r²SCAN+rVV10 predicts that orthorhombic In4SnTe7 in Pmn21 has a cell volume of 908.4 Å³ and a number of atoms in the cell of 24.
DFT-r2SCAN predicts that orthorhombic CaCu2GaGe in Imm2 has a cell volume (Z = 2) of 173.6 Å³.
SCAN+rVV10 predicts that rhombohedral K4ZnBiSb in R3m has a cell volume (hexagonal axes) of 894.2 Å³ and a number of formula units Z of 3.
PET-OMat-S (machine-learned potential) predicts that fct FePt has a cell volume of 26.03 Å³ and a number of atoms in the cell of 2.
PET-OMat-S (machine-learned potential) gives orthorhombic Mg2GaSi in Amm2 a cell volume (Z = 2) of 156.1 Å³ and a volume per atom of 19.52 Å³.
DFT-r2SCAN gives monoclinic LaWSbO6 in P21/c a cell volume (Z = 4) of 542.9 Å³.
DFT-r2SCAN predicts that trigonal Li3Rh2H9 in P-3m1 has a cell volume (Z = 1) of 114.1 Å³.
DFT (LDA) predicts that tetragonal Ta3Te2 in I4/mmm has a cell volume of 213.9 Å³ and a number of atoms in the cell of 10.
MS-PBEl predicts that rhombohedral CdMgSSe in R3m has a cell volume (hexagonal axes, 24 atoms) of 631.0 Å³.
r²SCAN+rVV10 gives trigonal FeAsO4 in P3121 a cell volume (18 atoms) of 253.8 Å³ and a volume per atom of 14.10 Å³.
r²SCAN+rVV10 gives orthorhombic Ba2BiSbS5 in Cmc21 a cell volume (Z = 4) of 1004 Å³.
DFT (LDA) predicts that trigonal TiSn2S6 in P-31m (remark: doubtful: it relaxed to a cell whose proportions differ from the given one's by over 8%) has a cell volume (9 atoms) of 184.2 Å³.
r²SCAN+rVV10 gives orthorhombic Cs2CuNbSe4 in Fddd a cell volume of 2108 Å³, a number of formula units Z of 8 and a volume per atom of 32.93 Å³.
HISS predicts that orthorhombic Nb5In3 in Cmmm has a cell volume of 301.6 Å³, a number of formula units Z of 2 and a volume per atom of 18.85 Å³.
vdW-DF3-opt2 predicts that tetragonal BeZn3Se4 in I-42m has a cell volume of 339.9 Å³ and a number of atoms in the cell of 16.
GAM predicts that PbCdSn2Se4 in P2/m has a cell volume (8 atoms) of 238.6 Å³ and a volume per atom of 29.83 Å³.
DFT-r2SCAN predicts that hexagonal LaCuPb in P63mc has a cell volume of 152.7 Å³, a number of atoms in the cell of 6 and a volume per atom of 25.45 Å³.
WC gives tetragonal LaNb2Al4 in I4/mmm a cell volume (Z = 2) of 265.9 Å³.
DFT (LDA) gives CdZn2S3 in I-4m2 a cell volume (Z = 2) of 246.8 Å³.
DFT-r2SCAN predicts that Sr2OI2 in Cmmm has a cell volume (Z = 2) of 311.1 Å³.
DFT (LDA) gives tetragonal Zn2GeO4 in I-42d a cell volume (28 atoms) of 317.9 Å³.
r²SCAN+rVV10 gives zincblende HgTe a cell volume of 277.9 Å³ and a number of formula units Z of 4.
r²SCAN+rVV10 gives orthorhombic SnZnSSe in Pmc21 a cell volume of 215.8 Å³ and a number of formula units Z of 2.
rev-vdW-DF2 predicts that KCu3S2 in C2/m has a cell volume (24 atoms) of 425.5 Å³.